First-principles data

1. monoclinic Bi4V2O11 (bismuth vanadium oxide) (No. 8): r2SCAN with HSE06 band edges (remark: The perfect crystal gains by a distortion that a defect or a carrier set off in another calculation, so it is probably unstable at 0 K, and these numbers are for the undistorted form) p-type pinning energy E_pin(p) − E_VBM 1.92 eV